Computed values

[HSE06] cubic AlAs(110)/tetragonal CuAlSe2(110) heterointerface (remark: this method missed its lab check): CBO (AlAs relative to CuAlSe2) = -0.09 eV
[HSE06] tetragonal CdGeAs2(101)/tetragonal AgGaSe2(101) heterointerface, lattice match 2 (remark: this method missed its lab check): CBO (CdGeAs2 relative to AgGaSe2) = -0.56 eV
[HSE06] F-43m AlP(110) on I-42d CuGaS2(110) (remark: this method missed its lab check): CBO (AlP relative to CuGaS2) = -0.02 eV
[HSE06] tetragonal CuGaSe2(110)/cubic AlP(110) heterointerface (remark: this method missed its lab check): CBO (CuGaSe2 relative to AlP) = -0.27 eV
[r²SCAN+rVV10 with HSE06 band edges] orthorhombic MgB4(101)/rhombohedral GeTe(11-20) heterointerface: CBO (MgB4 relative to GeTe) = 0.30 eV
[r²SCAN+rVV10] B3 BeTe(110)/tetragonal CuGaSe2(110) heterointerface (remark: this method missed its lab check): CBO (BeTe relative to CuGaSe2) = 1.40 eV
[r²SCAN+rVV10 with dielectric-dependent hybrid r²SCAN band edges] B3 BeTe(100)/cubic GaAs(100) heterointerface, lattice match 2 (remark: this method missed its lab check): CBO (BeTe relative to GaAs) = 1.32 eV